Simulation summary

compound, symmetry, theory, remark, highest-frequency Γ mode without LO–TO splitting [cm^-1]
tetragonal AmOCl, No. 129, PBEsol+U, without LO-TO splitting, 486